{"formula": "tetragonal RaAgSF", "sg": "No. 129", "case": "ε_[001] = +3%, uniaxial", "xc": "PBEsol", "hole effective mass (harmonic mean over directions) [m0]": 0.656, "energy relative to the unstrained structure [meV per atom]": 2.455, "stress along the uniaxial loading direction (positive for tension) [GPa]": 1.345}
{"formula": "Mg3Zn2S3Se2", "sg": "R3m", "case": "-2.25% uniaxial strain along [1-100]", "xc": "PBEsol", "frequency of the lowest Γ-point optical mode (negative values denote imaginary frequencies) [cm-1]": 30.35, "average electronic part of the relative permittivity": 5.272, "isotropically averaged refractive index n(λ → ∞)": 2.296}